DFT results

compound	symmetry	theory	result
Ba9Pb3N2	P-3m1	DFT (r2SCAN)	Ba-5d N(EF) per eV per Ba atom 0.17; Pb-6s N(EF) per eV per Pb atom 0.002; Pb-6p N(EF) per eV per Pb atom 0.13; N-2p N(EF) per eV per N atom 0.13
FeCo6Ga5	Cmmm	DFT (r2SCAN)	Fe-3d N(EF) per eV per Fe atom 0.21; Co-3d N(EF) per eV per Co atom 0.41; Ga-4s N(EF) per eV per Ga atom 0.016; Ga-4p N(EF) per eV per Ga atom 0.13
La5Ru2Au	I4/mcm	DFT (r2SCAN)	La-5d N(EF) per eV per La atom 0.76; La-4f N(EF) per eV per La atom 0.080; Ru-4d N(EF) per eV per Ru atom 0.21; Au-5d N(EF) per eV per Au atom 0.040
tau-boride Nb2Co21B6	-	DFT (r2SCAN)	Nb-4d N(EF) per eV per Nb atom 0.42; Co-3d N(EF) per eV per Co atom 0.80; B-2p N(EF) per eV per B atom 0.16
La3Pt3In8	C2/m	DFT (r2SCAN)	La-5d N(EF) per eV per La atom 0.63; La-4f N(EF) per eV per La atom 0.088; Pt-5d N(EF) per eV per Pt atom 0.21; In-5s N(EF) per eV per In atom 0.040; In-5p N(EF) per eV per In atom 0.28
La2MgIrO6	R-3	DFT (r2SCAN)	La-5d N(EF) per eV per La atom 0.029; La-4f N(EF) per eV per La atom 0.013; Ir-5d N(EF) per eV per Ir atom 0.97; O-2p N(EF) per eV per O atom 0.098
Hf8Zn2C3N3	P-3m1	DFT (r2SCAN)	Hf-5d N(EF) per eV per Hf atom 0.42; Zn-3d N(EF) per eV per Zn atom 0.022; C-2p N(EF) per eV per C atom 0.064; N-2p N(EF) per eV per N atom 0.081
Mn4GaSnC2	P-6m2	DFT (r2SCAN)	Mn-3d N(EF) per eV per Mn atom 0.69; Ga-4s N(EF) per eV per Ga atom 0.022; Ga-4p N(EF) per eV per Ga atom 0.18; Sn-5s N(EF) per eV per Sn atom 0.10; Sn-5p N(EF) per eV per Sn atom 0.21; C-2p N(EF) per eV per C atom 0.072
Ce3Ni13B2	P6/mmm	DFT (r2SCAN)	Ce-5d N(EF) per eV per Ce atom 0.51; Ce-4f N(EF) per eV per Ce atom 1.53; Ni-3d N(EF) per eV per Ni atom 0.57; B-2p N(EF) per eV per B atom 0.26
CaY2Si2	P4/mbm	DFT (r2SCAN)	Ca-3d N(EF) per eV per Ca atom 0.22; Y-4d N(EF) per eV per Y atom 0.50; Si-3p N(EF) per eV per Si atom 0.15
ordered MnCoGe0.25Si0.75	Pm	DFT (r2SCAN)	Mn-3d N(EF) per eV per Mn atom 0.15; Co-3d N(EF) per eV per Co atom 0.19; Ge-4s N(EF) per eV per Ge atom 0.018; Ge-4p N(EF) per eV per Ge atom 0.13; Si-3p N(EF) per eV per Si atom 0.12
NdCo4B	P6/mmm	DFT (r2SCAN)	Nd-5d N(EF) per eV per Nd atom 0.33; Co-3d N(EF) per eV per Co atom 0.56; B-2p N(EF) per eV per B atom 0.21
ScHfAg6	Pmm2	DFT (r2SCAN)	Sc-3d N(EF) per eV per Sc atom 0.82; Hf-5d N(EF) per eV per Hf atom 1.23; Ag-4d N(EF) per eV per Ag atom 0.047
Y11Mn12C18	I-43m	DFT (r2SCAN)	Y-4d N(EF) per eV per Y atom 0.17; Mn-3d N(EF) per eV per Mn atom 0.43; C-2p N(EF) per eV per C atom 0.077
Fe3CoPd4	C2/m	DFT (r2SCAN)	Fe-3d N(EF) per eV per Fe atom 0.47; Co-3d N(EF) per eV per Co atom 0.56; Pd-4d N(EF) per eV per Pd atom 0.13
Cu5Zn2	C2/c	DFT (r2SCAN)	Cu-3d N(EF) per eV per Cu atom 0.075; Zn-3d N(EF) per eV per Zn atom 0.007